Computed values

| formula | symmetry | method | mean Bader atomic volume of rubidium [Å3] | mean Bader atomic volume of thallium [Å3] | mean Bader atomic volume of titanium [Å3] | mean Bader atomic volume of iodine [Å3] |
|---|---|---|---|---|---|---|
| RbTl2TiI6 | P1 | r2SCAN+U+rVV10 | 29.0 | 35.3 | 11.8 | 51.8 |